According to AM05, tetragonal GaRhIrTi in #119 has a formation energy from the elements of -0.86 eV per atom. At the r2SCAN meta-GGA level, rhombohedral WTiCN in #160 shows a formation energy from the elements of -0.80 eV per atom. At the r2SCAN meta-GGA level, orthorhombic AuY2Ge3 in #69 shows a formation energy from the elements of -0.74 eV per atom. According to r²SCAN+rVV10, monoclinic C7H8ClNO in #14 has a formation energy from the elements of -0.23 eV per atom.